Ba₃P₄(010)/MgSiN₂(100) junction / r²SCAN+rVV10 with HSE06 band edges / valence offset (film less substrate): 1.86 eV / conduction offset (film less substrate): -2.66 eV
Cu₂ZnGeTe₄(001)/Ba₂SnO₄(001) junction / r²SCAN+rVV10 with HSE06 band edges / valence offset (film less substrate): 2.38 eV / conduction offset (film less substrate): -1.65 eV
cubic CdSe(110)/SrCN₂(112̄0) junction / r²SCAN+rVV10 with HSE06 band edges / valence offset (film less substrate): 0.54 eV / conduction offset (film less substrate): -2.48 eV
K₂MgH₄(001)/Ge(100) junction, lattice match 2 / r²SCAN+rVV10 with HSE06 band edges / valence offset (film less substrate): -0.754 eV / conduction offset (film less substrate): 3.18 eV
GaSb(110)/InAs(110) junction / r²SCAN+rVV10 with HSE06 band edges / valence offset (film less substrate): 0.578 eV / conduction offset (film less substrate): 0.902 eV; vs experiment: the interface of GaSb with InAs: valence band offset = 0.52 eV (in size), conduction band offset = 0.88 eV (in size)
P-3m1 SrMg2As2(0001) on I-42m Cu2ZnGeS4(001) / r²SCAN+rVV10 with HSE06 band edges / valence offset (film less substrate): 0.64 eV / conduction offset (film less substrate): 0.84 eV
monoclinic HfO₂(111)/InTaO₄(111̄) junction / r²SCAN+rVV10 with HSE06 band edges / valence offset (film less substrate): 0.484 eV / conduction offset (film less substrate): 0.790 eV
CaF₂(110)/LaTaO₄(100) junction / r²SCAN+rVV10 with HSE06 band edges / valence offset (film less substrate): -2.48 eV / conduction offset (film less substrate): 2.02 eV
Ag₂BaS₂(0001)/ZrMo₂O₈(201̄) junction / r²SCAN+rVV10 with HSE06 band edges / valence offset (film less substrate): 2.60 eV / conduction offset (film less substrate): 0.260 eV
RbBr(100)/PbSe(100) junction / r²SCAN+rVV10 with HSE06 band edges / valence offset (film less substrate): -2.35 eV / conduction offset (film less substrate): 2.70 eV
I41/amd TiO2(101) on F-43m InAs(110) / r²SCAN+rVV10 with HSE06 band edges / valence offset (film less substrate): -3.04 eV / conduction offset (film less substrate): 0.26 eV
F-43m BeSe(110) on F-43m CuCl(110) / r²SCAN+rVV10 with dielectric-dependent hybrid r²SCAN band edges (remark: not checked against measurements) / valence offset (film less substrate): -0.13 eV / conduction offset (film less substrate): 0.73 eV
CaO(100)/P(010) junction / r²SCAN+rVV10 with HSE06 band edges / valence offset (film less substrate): -0.937 eV / conduction offset (film less substrate): 3.98 eV
P63/mmc WSe2(0001) on F-43m GaP(100) / r²SCAN+rVV10 with HSE06 band edges / valence offset (film less substrate): -0.02 eV / conduction offset (film less substrate): -0.82 eV
C2/m As2Te3(100) on R-3c AlF3(0001) / r²SCAN+rVV10 with HSE06 band edges / valence offset (film less substrate): 6.92 eV / conduction offset (film less substrate): -3.17 eV
La₂O₂Se(011̄1)/LaSeF(101̄0) junction / r²SCAN+rVV10 with HSE06 band edges / valence offset (film less substrate): 0.168 eV / conduction offset (film less substrate): 0.982 eV
F-43m GaP(110) on Fm-3m MgS(100) / r²SCAN+rVV10 with HSE06 band edges / valence offset (film less substrate): 1.54 eV / conduction offset (film less substrate): -0.09 eV
R-3m BaNiF6(11-20) on R3m InSe(0001) / r²SCAN+rVV10 with HSE06 band edges / valence offset (film less substrate): -3.57 eV / conduction offset (film less substrate): -0.72 eV
I-42d CdSnAs2(110) on I-42d CuGaTe2(110) / r²SCAN+rVV10 with HSE06 band edges (remark: not checked against measurements) / valence offset (film less substrate): -0.07 eV / conduction offset (film less substrate): -1.08 eV
CaO(100)/Gd₃BiO₃(201̄) junction / r²SCAN+rVV10 with HSE06 band edges (remark: 4f levels left out) / valence offset (film less substrate): -4.09 eV / conduction offset (film less substrate): 0.602 eV
CdZnTe₂(112) [zincblende (110)]/Y₂O₃(110) junction / r²SCAN+rVV10 with HSE06 band edges / valence offset (film less substrate): 2.35 eV / conduction offset (film less substrate): -1.80 eV
BeTe(100)/CuInTe₂(001) junction / r²SCAN+rVV10 with HSE06 band edges / valence offset (film less substrate): -0.24 eV / conduction offset (film less substrate): 1.31 eV
CdZnTe₂(100) [zincblende (110)]/Li₃N(101̄0) junction / r²SCAN+rVV10 with HSE06 band edges / valence offset (film less substrate): -0.57 eV / conduction offset (film less substrate): -1.05 eV
I-42d AgInS2(101) on P63/mmc InGaO3(0001) / r²SCAN+rVV10 with HSE06 band edges / valence offset (film less substrate): 2.34 eV / conduction offset (film less substrate): 0.50 eV
Fm-3m CsF(100) on I4/mmm K2UO4(001) / r²SCAN+rVV10 with HSE06 band edges / valence offset (film less substrate): -2.55 eV / conduction offset (film less substrate): 1.51 eV
ZnSnP₂(110)/CdZnTe₂(100) [zincblende (110)] junction / r²SCAN+rVV10 with HSE06 band edges / valence offset (film less substrate): 0.36 eV / conduction offset (film less substrate): 0.55 eV
I-42d ZnGeP2(110) on I-42d AgAlS2(110) / r²SCAN+rVV10 (remark: this method missed its lab check) / valence offset (film less substrate): 0.78 eV / conduction offset (film less substrate): -0.34 eV
Mg₄Nb₂O₉(0001)/BiOF(001) junction / r²SCAN+rVV10 with HSE06 band edges / valence offset (film less substrate): 1.17 eV / conduction offset (film less substrate): 2.21 eV
La₂Si₂O₇(011)/WS₂(0001) junction / r²SCAN+rVV10 with HSE06 band edges / valence offset (film less substrate): -0.32 eV / conduction offset (film less substrate): 5.12 eV
tetragonal BaTiO₃(100)/BaSnO₃(110) junction, lattice match 3 / r²SCAN+rVV10 with HSE06 band edges / valence offset (film less substrate): 0.478 eV / conduction offset (film less substrate): 1.18 eV
LiNbO₂(0001)/Bi₂Al₄O₉(010) junction / r²SCAN+rVV10 with HSE06 band edges / valence offset (film less substrate): 3.77 eV / conduction offset (film less substrate): 2.27 eV
Sc₂S₃(001)/Ta₃N₅(001) junction / r²SCAN+rVV10 with HSE06 band edges / valence offset (film less substrate): -0.181 eV / conduction offset (film less substrate): -0.484 eV